Lu$_2$NiSn$_6$ (space group Cmmm, No. 65) by r2SCAN => spectrally averaged (700–1350 nm) volume-normalised absorption of a small nanosphere in water 4.0 μm² per μm³, spectrally averaged (400–700 nm) volume-normalised absorption of a small nanosphere in water 12.6 μm² per μm³
V2Pd (space group P4/nmm) by r2SCAN => spectrally averaged (700–1350 nm) volume-normalised absorption of a small nanosphere in water 3.4 μm² per μm³, spectrally averaged (400–700 nm) volume-normalised absorption of a small nanosphere in water 10.6 μm² per μm³
Ni$_3$Zn$_5$ (space group Cmmm, No. 65) by r2SCAN => spectrally averaged (700–1350 nm) volume-normalised absorption of a small nanosphere in water 5.5 μm² per μm³, spectrally averaged (400–700 nm) volume-normalised absorption of a small nanosphere in water 18.0 μm² per μm³
1T-titanium ditelluride (space group P-3m1, No. 164) by r2SCAN+rVV10 => spectrally averaged (700–1350 nm) volume-normalised absorption of a small nanosphere in water 6.5 μm² per μm³, spectrally averaged (400–700 nm) volume-normalised absorption of a small nanosphere in water 14.5 μm² per μm³
GaPtSi (space group F-43m, No. 216), wavelength: 633, thickness: 10 by PBEsol => spectrally averaged (700–1350 nm) volume-normalised absorption of a small nanosphere in water 5.6 μm² per μm³, ⟨ε$_2$^inter⟩ (λ = 800–2500 nm) 17.0
Cd$_2$PdSr$_6$ (space group P-62m, No. 189) by r2SCAN => spectrally averaged (700–1350 nm) volume-normalised absorption of a small nanosphere in water 6.4 μm² per μm³, spectrally averaged (400–700 nm) volume-normalised absorption of a small nanosphere in water 54.9 μm² per μm³
CaInZn (space group P6$_3$/mmc, No. 194) by r2SCAN => spectrally averaged (700–1350 nm) volume-normalised absorption of a small nanosphere in water 3.6 μm² per μm³, spectrally averaged (400–700 nm) volume-normalised absorption of a small nanosphere in water 26.0 μm² per μm³
As$_4$Ca$_3$Ni$_4$ (space group P-6m2, No. 187) by r2SCAN => spectrally averaged (700–1350 nm) volume-normalised absorption of a small nanosphere in water 5.4 μm² per μm³, spectrally averaged (400–700 nm) volume-normalised absorption of a small nanosphere in water 33.5 μm² per μm³
In$_4$Sn (space group P3m1, No. 156), wavelength: 633, thickness: 10 by PBEsol => spectrally averaged (700–1350 nm) volume-normalised absorption of a small nanosphere in water 0.8 μm² per μm³, ⟨ε$_2$^inter⟩ (λ = 800–2500 nm) 86.8
GeLi$_2$Ni (space group F-43m, No. 216), wavelength: 633, thickness: 10 by PBEsol => spectrally averaged (700–1350 nm) volume-normalised absorption of a small nanosphere in water 5.6 μm² per μm³, ⟨ε$_2$^inter⟩ (λ = 800–2500 nm) 12.8